Calculated properties

With r²SCAN, we obtain for TaNiPt4 (space group Cmmm) an energy above hull of 0.0 meV/atom, a cohesive energy of 6.45 eV/atom, a states at Fermi level of 0.68 per eV per atom, an unenhanced Sommerfeld coefficient of 9.66 mJ/(mol K²), a density of 19.05 g/cm³ and a formation energy with spin-orbit coupling of -0.545 eV/atom.
Calculations on Rh2GaSi2 (space group C2/m) with PBEsol+DMFT yield an electronic heat capacity coefficient γ of 2.445 mJ/(mol K²).